First-principles data

We ran r2SCAN+rVV10, against HSE06's band edges on a substitutional manganese impurity at the tin site (Mn_Sn) in tetragonal Sn₂CdMgAs₄ (I4̄) and found that its donor ionization energy is 0.79 eV and its depth of the defect's deepest level from the nearer band edge is 0.41 eV.
When a gallium vacancy (V_Ga) in cubic ordered Ga₀.₈₇₅Al₀.₁₂₅P (F4̄3m) is calculated with r2SCAN, against HSE06's band edges, the donor ionization energy is 1.35 eV, the acceptor ionization energy is 0.92 eV and the depth of the defect's deepest level from the nearer band edge is 1.04 eV.